Computed values

r2SCAN+rVV10 run on Sc2O3 (110) on a cubic HfO2 (110) substrate finished: work of separation (WoS) = 3.30 J/m^2, shortest interfacial contact distance = 2.04 Å, dipole-induced potential shift at the interface = -0.37 eV
DD-r2SCANH with spin-orbit coupling run on BaPa2O6 (C2/m) finished: DD-r2SCANH minimum direct gap minus fundamental gap = 0.09 eV